DFT results

When Cr$_{3}$GeN [P$\bar{4}$2$_{1}$m, no. 113] is calculated with PBEsol, the unit cell volume is 108.1 Å³ and the number of formula units Z is 2.
We ran PET-OMAD-S (machine-learned potential) on KCuP [P6$_{3}$/mmc, no. 194] and found that its cell volume V is 132.3 Å³ and its number of atoms in the cell is 6.
We ran vdW-DF3-opt2 on Be$_{2}$Cd$_{2}$S$_{3}$Te [R3m, no. 160] and found that its unit cell volume (hexagonal axes) is 523.8 Å³ and its number of formula units Z is 3.
We ran PET-MAD-S 1.6 (machine-learned potential) on Li4Mg2Cd2Bi3Sb [Fmm2] and found that its unit cell volume (48 atoms) is 1245 Å³.
When Rb$_{4}$HClBr$_{2}$ [P2/m, no. 10] is calculated with MACE-MPA-0 (machine-learned potential), the cell volume V (Z = 1) is 296.6 Å³.
When CsScTe2 [P63/mmc] is calculated with HSE06, the volume of the unit cell is 288.0 Å³ and the number of atoms in the cell is 8.
When CdHg4Se5 [I-4m2] is calculated with Stillinger-Weber (force field), the volume of the unit cell is 561.1 Å³ and the number of atoms in the cell is 20.
When Ba$_{2}$SrH$_{3}$O$_{3}$Br$_{3}$ [R3, no. 146] is calculated with SevenNet-l3i5 (machine-learned potential), the unit cell volume (hexagonal axes) is 796.9 Å³ and the number of atoms in the cell is 36.